| compound | space group | system | functional | remark | result |
|---|---|---|---|---|---|
| monoclinic C₂H₉Ag₂N₂S₃Sb | Pc | - | r²SCAN+rVV10 and r²SCAN | - | highest longitudinal piezoelectric constant e 0.36 C/m²; maximum longitudinal piezoelectric strain coefficient 11.9 pC/N; largest shear piezoelectric modulus d 12.8 pC/N; magnitude of dh 9.4 pC/N; maximum longitudinal piezoelectric voltage coefficient 137 mV m/N; highest thickness coupling coefficient k_t² 4.0 % |
| tetragonal Cd₂HgMgS₄ | I4̄2m | (102) slab | r²SCAN+rVV10 | - | E_surf 0.57 J/m^2 |
| 2H delafossite AgAlO₂ | - | (101̄0) slab, top layer AgO₂, then 2 Al | DFT-r2SCAN | - | energy of occupied surface states above the valence band maximum 0.44 eV; mean in-plane tensile surface stress 2.0 N/m |
| monoclinic B₃In₂O₉Y | C2/c | - | DFT-HSE06 | - | average volume per atom 10.3 Å³/atom |
| PrCoC2 | Cc | - | DFT-r2SCAN | - | elastic tensor component C46 4.6 GPa |
| trigonal Cu₂F₉HgTl₃ | P3̄m1 | - | DFT-r2SCAN | - | magnetic moment per atom 0.13 μ_B/atom |
| orthorhombic Ag₂Al₄Ba | Cmmm | - | DFT-r2SCAN | - | volume-normalised absorption cross-section of a small spherical particle in water over 400–700 nm 11 μm²/μm³; volume-normalised absorption cross-section of a small spherical particle in water over 700–1350 nm 3.5 μm²/μm³ |
| triclinic GaC₃H₇S₂ | P1̄ | - | DFT-HSE06 | - | calculated Eg^dir 4.68 eV; calculated band gap with SOC 4.57 eV |
| orthorhombic BiPdSr | Pnma | - | r²SCAN+rVV10 | - | 4d-projected local density of states at the Fermi level per eV per strontium atom 0.40; 4d-projected local density of states at the Fermi level per eV per palladium atom 0.42; 6s-projected local density of states at the Fermi level per eV per bismuth atom 0.035; 6p-projected local density of states at the Fermi level per eV per bismuth atom 0.72 |
| cubic CaO₁₂Rb₄U₃ | Im3̄m | - | r²SCAN shifted to the HSE06 gap+SOC | - | direct absorption onset at α = 10 μm⁻¹ 4.16 eV; direct optical absorption coefficient α at λ = 589 nm 0.00 per μm; theoretical maximum power conversion efficiency of a 0.5 μm thick solar cell from direct absorption 1.2 % |
| orthorhombic CsNa₂Sb | Pmmn | - | r²SCAN+rVV10 | - | shear modulus μ 7 GPa; Young's modulus 18 GPa |
| orthorhombic CW₃ | Pnma | - | DFT-HSE06 | - | DOS within ~0.4 eV of EF 0.282 states/eV per atom |
| triclinic C₁₃H₁₇N₃O₄ | P1̄ | - | r²SCAN+SOC | - | spin-orbit-induced spin splitting in the valence band 0.00 meV; valence-band spin-splitting coefficient α 0.00 eV Å; CB spin splitting 0.00 meV; conduction-band spin-splitting coefficient α 0.00 eV Å |
| ZrSiO4 | I41/amd | P on Si's site next to P on Si's site | PBE0 | some electrons of P_Si–P_Si(-4) may be the host's own; P_Si–P_Si(-4) may not be converged; some electrons of P_Si(-3) may be the host's own | E_bind (> 0 is attractive) for P_Si⁻³ + P_Si⁻¹ → (P_Si–P_Si)⁻⁴ -0.02 eV |
| tetragonal CaLa₉Y₂ | P4/mmm | - | DFT-r2SCAN | - | elastic tensor component C11 40.9 GPa; elastic tensor component C12 17.2 GPa; elastic tensor component C13 17.0 GPa; elastic tensor component C33 42.2 GPa; elastic tensor component C44 26.1 GPa; elastic tensor component C66 27.2 GPa |
| tetragonal Br₅ClCs₂Pb | I4mm | - | DFT (LDA) | - | calculated bandgap energy 0.00 eV |